r²SCAN predicts that TiNb(PO4)3 [R3c] (remark: signs depend on the cell's orientation) has a piezoelectric stress coefficient (e15) of 0.03 C/m², a piezoelectric stress coefficient (e22) of 0.04 C/m², a piezoelectric stress coefficient (e31) of -0.08 C/m² and a piezoelectric stress coefficient (e33) of -0.11 C/m². r²SCAN gives SrPb2NdGaTi3O12 [P1] an energy of formation of -2.85 eV/atom. r2SCAN+rVV10 gives K4HgCdTe2 [R-3m] a bulk modulus of 18 GPa. r²SCAN predicts that Pd2RhTe2 [Ibam] has a unscreened plasma energy of free electrons of 3.63 eV, a least unscreened plasma energy over polarisations of 3.26 eV, a lowest plasmon of 17.81 eV, a plasmonic quality −ε1/ε2 at 633 nm of 0.01, a sunlight absorbed by an opaque piece of 42 % and a daylight through a 10 nm film of 22 %. r2SCAN with HSE06 band edges predicts that Ru vacancy in RuAsSe [P21] (site 2a at 0.22 0.5 0.96) (remark: further charges may be stable) has a unpaired electrons (charge 0) of 0.00, a unpaired electrons (charge -1) of 1 and a unpaired electrons (charge -2) of 0.00. r2SCAN with HSE06 band edges predicts that a Nb3Os/H-terminated diamond(110) stack (remark: this method failed its lab check) has an electron barrier of 4.70 eV and a hole barrier of 0.59 eV. r2SCAN+rVV10 predicts that amorphous 67.9HfO2·21.2Al2O3·10.9SiO2 (remark: a learned potential made the glass) has a density of 6.97 g/cm³. r2SCAN + SOC predicts that electrons in Sr3Co(CN)3 [P63/m] (remark: The undoped crystal's own electrons and holes change the coefficient by 10 μV/K or more up to 10¹⁸ per cm³ at 900 K, and the second set's often at heavier doping and lower temperature too. Those values hang on the gap, and on giving electrons and holes the same relaxation time. r2SCAN usually makes a gap too narrow. HSE06 gives these bands a gap of 1.68 eV) has a Seebeck coefficient at 900 K (doping 1e+18 per cm³) of -610 μV/K, a Seebeck coefficient at 900 K (doping 1e+19 per cm³) of -430 μV/K, a Seebeck coefficient at 900 K (doping 1e+20 per cm³) of -237 μV/K and a Seebeck coefficient at 900 K (doping 1e+21 per cm³) of -79 μV/K. r2SCAN+U predicts that Cu3MnV4O14 [P1] has an elastic constant (C24) of -16.3 GPa, an elastic constant (C25) of 1.7 GPa, an elastic constant (C26) of -22.5 GPa, an elastic constant (C34) of -27.1 GPa, an elastic constant (C35) of -24.0 GPa and an elastic constant (C36) of -19.1 GPa. HSE06 with spin-orbit coupling where it matters, averaged at 300 K, over all directions gives chalcopyrite magnesium germanium arsenide a mean hole mass in HSE06 of 0.33 mₑ. r²SCAN predicts that Ag2NiVS4 [P-42m] has a nearest neighbours (Ni–S) of 2.21 Å, a nearest neighbours (V–S) of 2.22 Å and a nearest neighbours (Ag–S) of 2.52 Å. PBEsol gives NbWCo10 [P312] (at 1.5 GPa) a volume of 11.1 Å³/atom. r2SCAN + SOC gives conduction electrons in magnesium hexafluorosilicate [R-3] a highest power factor over relaxation time (300 K) of 3.2 ×10¹⁰ W/(m K² s), a highest power factor over relaxation time (600 K) of 8.8 ×10¹⁰ W/(m K² s) and a highest power factor over relaxation time (900 K) of 16 ×10¹⁰ W/(m K² s). r²SCAN gives molybdenum monoarsenide [P-6m2] an elastic Debye temperature of 478.1 K. HSE06 predicts that C substituting for N (next to 2 Hf and 4 Sc) in Sc5Hf3N8 [R-3m] (1 in 16) (remark: doubtful: it includes the strain energy of another functional's geometry) has a substitution energy of 2.02 eV. r2SCAN, harmonic predicts that Cu2HgSnS4 [I-42m] has a root-mean-square displacement of Sn along one axis at 298 K by r2SCAN of 0.0965 Å. r2SCAN+rVV10 gives amorphous Al58B23Si19 oxide (remark: a learned potential made the glass) a harmonic heat capacity (100 K) of 0.259 J/(g K), a harmonic heat capacity (150 K) of 0.426 J/(g K), a harmonic heat capacity (200 K) of 0.572 J/(g K), a harmonic heat capacity (250 K) of 0.695 J/(g K), a harmonic heat capacity (300 K) of 0.796 J/(g K) and a harmonic heat capacity (400 K) of 0.945 J/(g K). r2SCAN+rVV10 predicts that K2CuP3S9 [P2_1/c] has an electron mass (along b) of 0.78 m_e, an electron mass (normal to the ab plane) of 1.6 m_e and an electron mass (along a) of 4.0 m_e. r2SCAN+U predicts that TlBiCoF6 [P3] has a magnetisation of 0.23 T. r2SCAN+rVV10 with HSE06 band edges gives Si substituting for Al in aluminum thiophosphate [P-42c] (in the growth that favours it most) a formation energy with Fermi level at valence band top (charge +1) of -0.79 eV, a formation energy with Fermi level at valence band top (charge 0) of 1.46 eV and a formation energy with Fermi level at valence band top (charge -1) of 4.68 eV. r²SCAN gives NdCoAl4 [Pmma] a resistivity times mean free path along worst axis of 53.7 ×10⁻¹⁶ Ω m². r2SCAN+rVV10 predicts that P-4m2 InGaP2(001) [zincblende (100)] on I-42d ZnSiAs2(100), fit 4 has a shortest distance across of 2.32 Å and an interface dipole of 0.36 eV. r²SCAN predicts that Ba2Pt4Zn3In [P-4m2] has a mean Bader basin volume (Ba) of 24.2 Å³, a mean Bader basin volume (Pt) of 25.8 Å³, a mean Bader basin volume (Zn) of 14.5 Å³ and a mean Bader basin volume (In) of 19.3 Å³. r²SCAN gives TiIrO4 [I-4m2] a density of 7.12 g/cm³, an energy above competing phases of 230 meV/atom, a cohesive energy of 5.77 eV/atom and a states at Fermi level of 0.12 per eV per atom. PBEsol gives Mg2V3Mo6N12 [P-31m] a bulk modulus of 257 GPa. r²SCAN gives yttrium fluorosulfide [Pnma] an energy above hull of 30 meV/atom, a cohesive energy of 5.97 eV/atom and a density of 3.78 g/cm³. In the lab, YSF (hexagonal β, P63/mmc) shows a density of 3.93 g/cm³ (293 K, directly measured, not X-ray, direct density measurement). r²SCAN gives CaMg2Si2 [I4/mmm] a permittivity at 633 nm (ε1) of 11 and a permittivity at 633 nm (ε2) of 22. HSE06 predicts that FeAu3O6 [C2/m] has a computed band gap of 2.33 eV. r2SCAN+U+rVV10 gives saltonseaite (K3NaMnCl6) [R-3c] an energy above hull of 0.0 meV/atom and a density of 2.39 g/cm³. OFR2 gives monoclinic AlNbO4 [C2/m] a computed smallest direct gap of 3.956 eV. r²SCAN gives HfNb3Mn4 [P4/mmm] an interband ε2 (3 eV) of 28 and an interband ε2 (5 eV) of 14. r²SCAN predicts that La4PbAsTe2 [P2/m] has a volume of 33.9 Å³/atom.